[r2SCAN+rVV10 with HSE06 band edges] monoclinic Ga2InAs3 (Cc, No. 9), Si-for-Ga substitution (Si_Ga), Wyckoff site 4a, (x, y, z) = (0.0, 0.42, -0.0), atomic chemical potentials minimizing the defect formation energy: energy of defect formation with the Fermi level at the gap centre = 0.17 eV
[r2SCAN with HSE06 band edges] corundum-type Ta2Mg4O9, Mg on the Ta site (Mg_Ta), growth conditions giving the lowest defect formation energy (remark: further charges may be stable): energy of defect formation with the Fermi level at the gap centre = 2.72 eV
[r2SCAN+rVV10 with HSE06 band edges] monoclinic InZnAgSe3 (Cm, No. 8), H interstitial (H_i), growth conditions giving the lowest defect formation energy: energy of defect formation with the Fermi level at the gap centre = 1.29 eV
[r2SCAN with HSE06 band edges] delafossite CuRhO2 (R-3m), interstitial O, in the growth that favours it most (remark: further charges may be stable): energy of defect formation with the Fermi level at the gap centre = 1.29 eV
[r2SCAN with HSE06 band edges] HgCdO2 (C2/m), Hg vacancy, in equilibrium with the phases into which the crystal would decompose (remark: The perfect crystal gains by a distortion that a defect or a carrier set off in another calculation, so it is probably unstable at 0 K, and these numbers are for the undistorted form): energy of defect formation with the Fermi level at the gap centre = 2.04 eV
[r2SCAN with HSE06 band edges] tetragonal Al2ZnGeN4 (I-42m, No. 121), H interstitial (H_i), growth conditions giving the lowest defect formation energy: energy of defect formation with the Fermi level at the gap centre = 1.63 eV
[r2SCAN+rVV10 with HSE06 band edges] Mg2Al2S5 (P-3m1), interstitial H, in the growth that favours it most: energy of defect formation with the Fermi level at the gap centre = 1.31 eV
[r2SCAN with HSE06 band edges] tetragonal AgBaSeF (P4/nmm, No. 129), H interstitial (H_i), growth conditions giving the lowest defect formation energy: energy of defect formation with the Fermi level at the gap centre = 1.97 eV
[r2SCAN with HSE06 band edges] stannite Cu2ZnGeS4 (I-42m), Zn vacancy, in the growth that favours it most (remark: further charges may be stable): energy of defect formation with the Fermi level at the gap centre = 0.82 eV
[r2SCAN+rVV10 with HSE06 band edges] trigonal ordered Hg0.5Cd0.5Te (P3m1, No. 156), La-for-Hg substitution (La_Hg), growth conditions giving the lowest defect formation energy: energy of defect formation with the Fermi level at the gap centre = 1.19 eV
[r2SCAN with HSE06 band edges] K2TiO3 (Cmcm), interstitial H, in the growth that favours it most: energy of defect formation with the Fermi level at the gap centre = 0.85 eV
[r2SCAN+rVV10 with HSE06 band edges] tetragonal BeCdTe2 (I-42d, No. 122), Al-for-Be substitution (Al_Be), growth conditions giving the lowest defect formation energy: energy of defect formation with the Fermi level at the gap centre = 0.43 eV